Simulation summary

Compound  Space group  Method  Remark  Net moment [μB per formula unit]
K2CaNpF8  I-4m2, no. 119  r²SCAN+U  -  3.0
FeMn2Ni  P2/m, no. 10  AM05  doubtful; another spin order may be lower  1.12
LaSbS  P4/nmm  r²SCAN+rVV10  -  0.00
barium hexafluoroplumbate(IV)  R-3m, no. 166  hybrid DFT (HSE06)  -  0.00
Co6BSiGe  P-6, no. 174  DFT (LDA)  another spin order may be lower  3.57
CeRh3Si2  Imma, no. 74  DFT (r2SCAN)  the magnetic order is undecided  0.93
NiPdBe2  P4/mmm  DFT (PBEsol)  -  0.00
SrIr2O6  P-31m, no. 162  TPSS  other calculations of this phase find no net moment  1.97
InIrS3  I41/amd, no. 141  r²SCAN+rVV10  -  0.00
K6Si2OS6  P21/c, no. 14  r²SCAN+rVV10  -  0.00
Mn2Ni2Ir2O9  P-3c1, no. 165  DFT (r2SCAN)  another spin order may be lower  10.01
Zn5CuSiO8  Immm, no. 71  DFT (PBEsol)  doubtful: two programs disagree under PBEsol; another spin order may be lower  0.87
Na2HfCr3O8  R-3m, no. 166  DFT (r2SCAN)  another spin order may be lower  7.99
Y2Sc3Ir2  C2/m, no. 12  DFT (r2SCAN)  -  0.00
CsSrScBr6  I-4  r²SCAN+rVV10  -  0.00
CrRhNi2  I-4m2  DFT (PBEsol)  -  0.00